DFT results

With PET-OMAD-S (machine-learned potential), we obtain for orthorhombic MoW2Si6 (C222, No. 21) a unit cell volume (18 atoms) of 239.1 Å³ and a volume per atom of 13.28 Å³.

Calculations on rhombohedral InCuAgPd2 (R3m, No. 160) with DFT-PBEsol yield a volume of the conventional unit cell (hexagonal axes) of 235.7 Å³, a number of formula units Z of 3 and a volume per atom of 15.71 Å³.

With DFT (r2SCAN), we obtain for tetragonal InRuZrSc (P4mm, No. 99) a conventional cell volume (4 atoms) of 77.96 Å³.

Calculations on orthorhombic ordered In0.5Al0.5N (Pna21, No. 33) with r2SCAN+rVV10 yield a volume of the unit cell of 202.4 Å³ and a number of atoms in the cell of 16.

With DFT (r2SCAN), we obtain for rhombohedral GaScIn2O6 (R3, No. 146) a cell volume V (hexagonal axes, Z = 3) of 348.1 Å³.

Calculations on trigonal AlIn2N2Sb (P3m1, No. 156) with PET-OMat-S (machine-learned potential) yield a unit cell volume of 113.2 Å³ and a number of atoms in the cell of 6.

Calculations on In7GeIrO8 (F-43m) with DFT-PBE yield a volume of the unit cell of 1091 Å³ and a number of atoms in the cell of 68.

Calculations on monoclinic Pb2HgI4 (C2/m, No. 12) with DFT (r2SCAN) yield a conventional cell volume of 720.5 Å³ and a number of atoms in the cell of 14.

With r2SCAN+D4, we obtain for hexagonal WTe2 (P63mc, No. 186) a unit cell volume of 327.1 Å³ and a number of formula units Z of 4.

With DFT (r2SCAN), we obtain for AgBiHfTiO6 (R3) a cell volume V (hexagonal axes) of 382.2 Å³ and a number of atoms in the cell of 30.

With MS2, we obtain for damiaoite (In2Pt) a unit cell volume of 257.3 Å³, a number of formula units Z of 4 and a volume per atom of 21.45 Å³.

Calculations on trigonal Li2ICl (P3m1, No. 156) with DFT (r2SCAN) yield a cell volume of 105.9 Å³ and a number of formula units Z of 1.